{"compound": "CmMnSbO", "space_group": "P4/nmm, No. 129", "method": "r²SCAN", "net magnetic moment [μB per formula unit]": 0.00}
{"compound": "PdCm2O4", "space_group": "Cmce, No. 64", "method": "r²SCAN", "net magnetic moment [μB per formula unit]": 0.00}